Simulation summary

1. Sn6Ru4Sr (#121): r²SCAN stiffness matrix element C11 194 GPa, stiffness matrix element C12 69.6 GPa, stiffness matrix element C13 84.7 GPa, stiffness matrix element C33 195 GPa, stiffness matrix element C44 67.5 GPa, stiffness matrix element C66 45.9 GPa
2. CaGe2As2 (C2/m): r2SCAN+rVV10 average DOS within approximately ±0.4 eV of the Fermi level 0.081 states/eV per atom, highest Gamma-point phonon wavenumber of the calculated cell 230.8 cm⁻¹
3. V2Ni2O7 (#14): r2SCAN+U G 58.5 GPa, modulus of elasticity 150 GPa, ν 0.28, crystal density 4.40 g/cm³, K 115 GPa, Ranganathan–Ostoja-Starzewski anisotropy index 0.09
4. Ir8BaP4 (#87): r²SCAN V/N 16.4 Å3/atom
5. NpLi4O5 (#87), (101) facet, top layer O, then Li, O and Np, from the bulk band edges: HSE06 valence band maximum below the vacuum level 6.56 eV
6. AgPd3Y4 (#25): r²SCAN (remark: metallic, and in good metals electrons carry most of the heat) K/G 3.20, compressional wave velocity 4.07 km/s, sound velocity v_T (shear mode) 1.91 km/s, Debye sound velocity v_D 2.15 km/s, θ_D 226 K, glass limit of κ_lat 0.54 W m-1 K-1
7. PtNi2 (#63): r²SCAN stiffness matrix element C44 110 GPa, stiffness matrix element C55 121 GPa, stiffness matrix element C66 124 GPa
8. V10BaO17 (#15): r2SCAN+U E_f -2.61 eV/atom
9. Cr2ZnO7 (#4): r²SCAN total (electronic + ionic) dielectric constant 6.6
10. Cu2ZnSiSe2S2 (C2): r²SCAN conduction-band Fröhlich electron–phonon coupling constant 0.288, electron polaron binding energy E_p 9.8 meV, polaron mass for electrons 0.20 m₀, Fröhlich α (holes) 0.599, hole polaron binding energy 20 meV, hole polaron effective mass 0.91 m₀
11. NaTbS2 (R-3m): r²SCAN constant-volume specific heat capacity at 298 K 0.379 J/g·K
12. B2PSb (#115), shear strain of +1.12% between the [110] and [001] directions: PBEsol lowest Γ-point phonon frequency excluding acoustic modes (imaginary reported as negative) 203.0 cm⁻¹, mean κ_lat (T = 300 K) 187.2 W m-1 K-1, 300 K lattice thermal conductivity (LTC) transverse to the c axis 213.0 W m-1 K-1, lattice thermal conductivity parallel to c (300 K) 135.7 W m-1 K-1, mean κ_lat of the monoisotopic crystal at T = 300 K 243.4 W m-1 K-1
13. Nb3Ta4 (#191): PBEsol+DMFT max. long-lived d moment (PM state) 0.094 μ_B, largest instantaneous d-shell moment m_inst 1.720 μ_B, mass enhancement factor 1.029
14. MoAgF6 (#2): r2SCAN+U per-atom electron population of the occupied Ag(4d) states 9.9, VBM-referenced center of mass of the occupied Ag 4d partial DOS -1.14 eV, per-atom electron population of the occupied Mo(4d) states 3.1, VBM-referenced center of mass of the occupied Mo 4d partial DOS -5.78 eV, per-atom electron population of the occupied F(2p) states 5.5, VBM-referenced center of mass of the occupied F 2p partial DOS -4.87 eV
15. GeAsSe (#12): r²SCAN (remark: doubtful: it includes the strain energy of another functional's geometry) E_f -0.15 eV/atom
16. Ac2KCl7 (#166): r2SCAN+rVV10 average Bader volume per K atom 21.2 Å3, average Bader volume per Ac atom 23.8 Å3, average Bader volume per Cl atom 32.8 Å3